First-principles data

At the r²SCAN level, O6PaRb2U (P4/mmm, no. 123) shows an electron mass (in the ab plane) of 1.7 m_e.

At the r²SCAN level, baria (P6_3/mmc, no. 194) shows an electron mass (in the ab plane) of 0.63 m_e and an electron mass (along c) of 0.67 m_e. Experimentally, BaO (phase not stated) has an electron mass of 0.86 m_e (500 to 700 K, polaron, Hall mobility).

At the r²SCAN level, BiCd(BF4)F6 (P21/c) shows an electron mass (at 5° from the normal to the ab plane) of 0.89 m_e, an electron mass (along b) of 0.90 m_e and an electron mass (at 5° from a) of 1.2 m_e.

According to r2SCAN+rVV10, Ba5Cu2S6 (Pbam, no. 55) has an electron mass (along c) of 0.28 m_e, an electron mass (along a) of 0.68 m_e and an electron mass (along b) of 0.77 m_e.

At the r²SCAN level, Ca5As3F (I4/mcm) shows an electron mass (in the ab plane) of 0.61 m_e and an electron mass (along c) of 0.75 m_e.

According to r²SCAN, BiPO4 (I41/amd) has an electron mass (in the ab plane) of 1.1 m_e and an electron mass (along c) of 1.0 m_e.

At the r²SCAN level, F8Hg2Ir (C2/m, no. 12) shows an electron mass (at 17° from [10−1]) of 20 m_e, an electron mass (at 23° from [101]) of 26 m_e and an electron mass (along b) of 44 m_e.

At the r²SCAN level, Na4O5Os (I4, no. 79) shows an electron mass (in the ab plane) of 3.8 m_e and an electron mass (along c) of 16 m_e.